DFT results

compound; space group; theory; result
hafnium zirconium nitride HfZrN; P3m1; r2SCAN; "interband ε2 (3 eV) 11; interband ε2 (5 eV) 7.3"
La₂ScGa₆ intermetallic; P6̄m2; r2SCAN; volume 22.0 Å³ per atom
Fe₃Pt intermetallic; I4/mmm; r2SCAN; "interband ε2 (0.5 eV) 62; interband ε2 (0.75 eV) 45; interband ε2 (1 eV) 29; interband ε2 (1.25 eV) 23; interband ε2 (1.5 eV) 21; interband ε2 (2 eV) 23"
Y₂SeS₂; Pnma; G0W0 with spin-orbit coupling; calculated band gap 1.74 eV